[r2SCAN meta-GGA] Fe3V4Y2C3 in C2/c: average Bader volume per Y atom = 13.7 Å^3, average Bader volume per V atom = 10.3 Å^3, average Bader volume per Fe atom = 17.9 Å^3, average Bader volume per C atom = 12.2 Å^3
[r2SCAN meta-GGA] cesium fluorosilicate in Fm-3m: average Bader volume per Cs atom = 35.0 Å^3, average Bader volume per Si atom = 2.3 Å^3, average Bader volume per F atom = 15.1 Å^3
[r2SCAN meta-GGA] Sn2CeNa3S6 in C2/m: average Bader volume per Na atom = 9.6 Å^3, average Bader volume per Ce atom = 18.9 Å^3, average Bader volume per Sn atom = 19.5 Å^3, average Bader volume per S atom = 31.9 Å^3
[r2SCAN meta-GGA] PuPa2O7 in R-3m: average Bader volume per Pa atom = 15.1 Å^3, average Bader volume per Pu atom = 15.3 Å^3, average Bader volume per O atom = 12.7 Å^3
[r2SCAN meta-GGA] ZnGa4 in P4/mmm: average Bader volume per Zn atom = 14.7 Å^3, average Bader volume per Ga atom = 19.5 Å^3
[r2SCAN+rVV10] La14CSb8O7 in P4bm: average Bader volume per La atom = 22.8 Å^3, average Bader volume per C atom = 18.4 Å^3, average Bader volume per Sb atom = 47.0 Å^3, average Bader volume per O atom = 15.4 Å^3
[r2SCAN+rVV10] U2MnRb2Se6 in C2/m: average Bader volume per Rb atom = 29.2 Å^3, average Bader volume per Mn atom = 13.3 Å^3, average Bader volume per U atom = 20.7 Å^3, average Bader volume per Se atom = 36.9 Å^3
[r2SCAN meta-GGA] Cr2TaB6 in P6/mmm: average Bader volume per Ta atom = 11.0 Å^3, average Bader volume per Cr atom = 8.6 Å^3, average Bader volume per B atom = 7.8 Å^3